DFT results

When ε-InSe is calculated with DFT-LDA (remark: doubtful: it includes the strain energy of another functional's geometry), the E − E(P63/mmc) is -0.82 meV per atom.